First-principles data

Q: What does MACE-MPA-0 (machine-learned potential) give for Pt$_{2}$Ni$_{3}$Co (space group P3m1, No. 156)?
A: The bulk modulus is 218 GPa.

Q: What does r²SCAN+rVV10 give for Sn$_{3}$Se$_{4}$ (space group C2/m, No. 12)?
A: The average QTAIM charge of Sn is 1.04 e and the average QTAIM charge of Se is -0.78 e.